Computed values

With r²SCAN+rVV10, we obtain for AgSn2GeAs4 (I-42m) a mean net atomic charge of Ag from Bader analysis of 0.10 e, a mean net atomic charge of Sn from Bader analysis of 0.73 e, a mean net atomic charge of Ge from Bader analysis of 0.50 e and a mean net atomic charge of As from Bader analysis of -0.52 e. Calculations on TlCdBr3 (Pnma) with r²SCAN+rVV10 yield an energy offset between the first and second valence bands of 0.00 eV. Calculations on SrCoNiP2 (I-4m2) with HSE06 hybrid DFT yield a calculated E_gap of 0.00 eV. With r²SCAN+rVV10, we obtain for C16H16N4 (P-1) a V/N of 9.0 Å³/atom. Calculations on CuAuAl (Ama2) with r2SCAN meta-GGA yield an ωp of 7.40 eV, a root mean square (RMS) electron velocity on the Fermi surface of 10.8 ×10⁵ m/s, a ρ0 × λ of 9.93 ×10⁻¹⁶ Ω m², a min. plasma freq. of 6.54 eV, a largest principal plasma frequency of 8.02 eV and a ρλ product along the best axis of 8.73 ×10⁻¹⁶ Ω m². Calculations on Sc3Ru2Si4 (C2/m) with r2SCAN meta-GGA yield a shortest Ru–Si bond length of 2.32 Å and a shortest Sc–Si bond length of 2.73 Å. With r²SCAN+rVV10, we obtain for ScGa2CrSe6 (P21/c) a formation energy per atom of -1.05 eV per atom. Calculations on CrCoIr6 (P4/mmm) with r2SCAN meta-GGA yield a bulk modulus B0 of 311 GPa.